- CsRbLi2Br4 [Imm2], +3.6% shear strain between [100] and [010]: r²SCAN+D3(BJ) electron effective mass m* 0.39 mₑ
- SrHfTe3 [C2/m]: r²SCAN+rVV10 electron effective mass m* 0.56 mₑ
- C4H16Fe3N4Se4 [C2/c]: r²SCAN+rVV10 electron effective mass m* 13.00 mₑ
- KLiSn4Cl10 [I422], at p = 3 GPa: r2SCAN (remark: doubtful) electron effective mass m* 0.50 mₑ